| compound | space group | system | method | remark | result |
|---|---|---|---|---|---|
| ordered In0.5Ga0.25Al0.25Sb0.5P0.5 | P1 | - | GGA-PBEsol | doubtful | εs 16.0 |
| Sc3SiS2 | Immm | - | revTPSS | - | average DOS within approximately ±0.4 eV of the Fermi level 0.320 states/eV per atom |
| BaMgBiF | P4/nmm | Cl substituting for F, 1 in 8 | r²SCAN | - | unit-cell parameter a 4.699 angstrom; cell length c 10.03 angstrom; ⟨d⟩ from the doped site to its 4 NNs 2.945 angstrom; per-atom volume change ΔV/V0 2.790 % |
| silver magnesium gallium telluride (AgMg2GaTe4) | I-42m | S in an interstitial position | r2SCAN+rVV10, against HSE06's band edges | - | donor ionisation energy (EC − ED) 1.96 eV; acceptor level position above Ev 1.77 eV; trap depth of the deepest defect level, relative to the nearest band edge 0.41 eV |
| strontium copper hafnium sulfide (Sr2Cu2HfS5) | C2/m | - | r²SCAN | - | isochoric specific heat capacity (298 K) 0.361 kJ/(kg K) |
| Y3CrS6 | Pnnm | - | r²SCAN | without LO-TO splitting | highest optical phonon frequency at Γ 397 1/cm |
| Ba8MgGa2 intermetallic | Imm2 | - | r²SCAN | - | magnetisation μ0M 0.052 T; spin polarization ratio at the Fermi level 51 % |
| cobalt tin oxide (CoSnO3) | R3c | T = 600 K | r2SCAN+U | - | lattice thermal conductivity along the a axis 6.3 W/(m K); lattice thermal conductivity along the b axis 6.3 W/(m K); κL,c 6.8 W/(m K) |
| Cd2MgS2Te | Imm2 | - | PET-OMAD-S (machine-learned potential) | without LO-TO splitting | highest optical phonon frequency at Γ 321 1/cm |
| PdSeO3 | C2/m | - | r2SCAN+rVV10 | - | hull distance 7 meV per atom; cohesive energy per atom 3.84 eV per atom; calculated density 5.34 g cm⁻³ |
| hafnium germanide (Hf5Ge3) | P63/mcm | - | r²SCAN | - | u_rms of Hf along c at 298 K 0.067 angstrom; r.m.s. amplitude of thermal vibration of Hf transverse to the c-axis at T = 298 K 0.062 angstrom; u_rms of Ge along c at 298 K 0.076 angstrom; r.m.s. amplitude of thermal vibration of Ge transverse to the c-axis at T = 298 K 0.063 angstrom |
| Ag3PSe4 | Pmn21 | Si substituting for Se (site 1 of 3), 12.5% Si | HSE06 | - | computed ε(lowest unoccupied) − ε(highest occupied) 0.000 eV |
| YbCuAs2 | P4/nmm | - | r²SCAN | - | density of states at the Fermi energy including spin-orbit interaction 1.12 per eV per atom |
| lutetium zinc cadmium silicide (Lu6Zn4CdSi) | Cmmm | lattice fixed to that of Sc6Zn4CdSi | r²SCAN | - | compression modulus 116 GPa |
| cesium rubidium cadmium iodide (Cs3Rb3CdI8) | R-3m | - | r2SCAN+rVV10 | - | EFG Vzz (Cs) -5.01 ×10²¹ V/m²; cesium electric field gradient (EFG) asymmetry parameter 0.94; modulus of the cesium nuclear quadrupole coupling e²Qq/h 0.415 MHz; Cs NQR frequency ν_NQR (highest line) 0.081 MHz; EFG Vzz (Rb) 2.43 ×10²¹ V/m²; rubidium electric field gradient (EFG) asymmetry parameter 0.54 |
| yttrium aluminum selenide (YAlSe3) | Pm | T = 300 K | r2SCAN+rVV10 | - | lattice thermal conductivity along the a axis 0.79 W/(m K); lattice thermal conductivity along the b axis 3.2 W/(m K); κL,c 0.88 W/(m K) |
| cubic inverse Heusler Mn2RhGa(110) | - | outermost layer Mn2RhGa, subsurface Mn2RhGa | r²SCAN | - | surface relaxation Δz of the outer Rh atoms (relative to the slab center, outward positive) -0.17 angstrom; surface relaxation Δz of the outer Ga atoms (relative to the slab center, outward positive) 0.14 angstrom |
| sodium mercury fluoride (Na2HgF6) | Pnnm | - | HSE06 | - | largest unsigned sphere-projected magnetic moment among mercury sites 0.60 μ_B; largest unsigned sphere-projected magnetic moment among fluorine sites 0.24 μ_B |
| ordered In0.6Al0.4P | R3m | - | HSE06 | - | mean atomic volume 23.5 Å³/atom |
| Ta3Te5 | C2/m | - | r2SCAN+rVV10 | - | maximum local magnetic moment 0.55 μ_B; magnetisation μ0M 0.00 T; magnitude of the spin polarization at the Fermi level 0.00 %; magnetic energy difference ΔE = E_other − EFM (lowest-energy other order) -14 meV per magnetic atom |
| MgNiIr2B | P4/mmm | - | r²SCAN | - | mean atomic volume 12.9 Å³/atom |
| strontium chromium cobalt phosphide (SrCrCoP2) | I-4m2 | - | r²SCAN | - | N(EF) 0.42 per eV per atom |
| Al1 Cu1 Se1 Te1 | Cc | Se-site vacancy | r2SCAN with HSE06 band edges | - | charge-state transition level (0/+2) referenced to the VBM 0.22 eV; charge-state transition level (0/+2) under the CBM 1.94 eV; charge-state transition level (-1/0) referenced to the VBM 1.18 eV; charge-state transition level (-1/0) under the CBM 0.98 eV; charge-state transition level (-2/-1) referenced to the VBM 1.69 eV; charge-state transition level (-2/-1) under the CBM 0.47 eV |
| dysprosium cobalt silicide (DyCo3Si2) | Imma | - | r²SCAN | - | r2SCAN electron-phonon resistivity at 300 K in the lowest-resistivity direction, including any SOC correction 10.48 micro-ohm cm |
| C5H4CuN3O | Pnma | - | r2SCAN+rVV10 shifted to the HSE06 gap | - | refractive index extrapolated to infinite wavelength 2.01; high-frequency dielectric constant 4.04; refractive index at a wavelength of 589 nm 2.44; optical anisotropy Δn in the long-wavelength limit 0.456; birefringence at 589 nm 0.931; optical absorption edge at 1 μm⁻¹ (direct transitions only) 2.22 eV |
| cesium zinc neptunium telluride (CsZnNpTe3) | Cmcm | - | r2SCAN+rVV10 | - | formation energy from the elements -1.16 eV per atom |
| I1 K2 N3 | P4/mbm | - | LDA | doubtful: it includes the strain energy of another functional's geometry | formation energy from the elements -0.98 eV per atom |
| V3Ni2Pd2As4 | Pm | - | r²SCAN | - | occupation n_3d per V atom 3.9; EF-referenced center of mass of the occupied V 3d partial DOS -1.89 eV; occupation n_3d per Ni atom 8.8; EF-referenced center of mass of the occupied Ni 3d partial DOS -2.56 eV; occupation n_4d per Pd atom 9.1; EF-referenced center of mass of the occupied Pd 4d partial DOS -3.95 eV |
| ScAlSn | Cmcm | - | PET-OMat-S (machine-learned potential) | - | Voigt–Reuss–Hill shear modulus 29.65 GPa; E_VRH 77.70 GPa; Hill-averaged Poisson ratio 0.310; polycrystalline longitudinal sound velocity 4.685 km s⁻¹; polycrystalline shear wave velocity 2.458 km s⁻¹; Debye temperature from elastic constants 294.3 K |
| RhZr2 intermetallic | I4/mcm | - | r²SCAN | - | formation energy from the elements -0.59 eV per atom |
| Sr3CuZn2 intermetallic | Pnma | - | r²SCAN | - | mean atomic volume 30.8 Å³/atom |
| TaNbB2 | Amm2 | - | r²SCAN | - | calculated density 10.84 g cm⁻³; energy above the convex hull of competing phases -1 meV per atom; cohesive energy per atom 7.56 eV per atom; electronic DOS g(EF) 0.22 per eV per atom |